Crystal	Symmetry	Method	Convex hull distance ΔE_hull [meV/atom]	E_coh [eV/atom]	Density of states at the Fermi energy [per eV per atom]	Sommerfeld parameter γ from the bare DOS at EF [mJ/(mol K²)]	Crystal density [g/cm3]	DFT+SOC formation energy [eV/atom]
PtY4Se3	Cmmm	r2SCAN	29	5.58	0.51	9.60	6.68	-1.863
IrMn3Zr2	R-3m	r2SCAN	0.0	5.17	0.80	11.28	9.14	-0.471